Computed values

| Compound | Symmetry | System | Theory | Result | measured |
|---|---|---|---|---|---|
| Si2SO3 | C2 | C2 atomic arrangement with 38% mixed pairs | SevenNet-l3i5 (machine-learned potential) | ΔE relative to the C2 ordered structure (54% unlike pairs) -19.16 meV atom⁻¹ | - |
| film of LaAlO3(110) [Pm-3m] on BAs(110) [F-43m] | - | - | r2SCAN+rVV10 | work of separation W_sep 1.37 J m-2; shortest film–substrate distance 1.43 Å; interface dipole -1.80 eV | - |
| MgPtO3 | Cmcm | - | MVS | calculated direct gap Eg,dir 2.561 eV | - |
| Pb2As2S5 | P2_1 | - | r2SCAN | occupation n_6s per Pb atom 1.9; occupied Pb 6s band centre relative to the VBM -6.85 eV; occupation n_6p per Pb atom 1.5; occupation n_4s per As atom 1.8; occupied As 4s band centre relative to the VBM -10.25 eV; occupation n_4p per As atom 2.7 | - |
| orthorhombic LuFeO3 | Pnma | - | r2SCAN+D3 | calculated smallest direct gap 1.66 eV | optical gap = 2.06 eV (orthorhombic perovskite, powder, direct-transition Tauc fit, UV-vis absorbance) |
| ThOs2B2 | Fddd | (010) face, B-terminated, with ThOs2 beneath | r2SCAN | E_surf 2.33 J m-2 | - |
| SmNiGa4 | Cmcm | - | r2SCAN | cell volume per atom 17.2 Å3/atom | - |
| Rh2MnAl | P4/mmm | - | r2SCAN | Im ε_inter at ħω = 0.5 eV 39; Im ε_inter at ħω = 0.75 eV 24; Im ε_inter at ħω = 1 eV 22; Im ε_inter at ħω = 1.25 eV 25; Im ε_inter at ħω = 1.5 eV 25; Im ε_inter at ħω = 2 eV 17 | - |